When Cs2ZrBr5Cl [Cm, monoclinic] is calculated with r²SCAN, the unit cell volume is 643.5 Å³ and the number of formula units Z is 2.
When ScSbSeTe2 [R3m] is calculated with PBE+D3(BJ), the unit cell volume (hexagonal axes) is 416.0 Å³ and the number of atoms in the cell is 15.
We ran GGA-PBE on Pt3Zn3SiSn [Amm2, orthorhombic] and found that its unit cell volume (Z = 2) is 256.5 Å³.
We ran r²SCAN on Rb2FeTe2 [Ibam, orthorhombic] and found that its unit cell volume (20 atoms) is 770.8 Å³.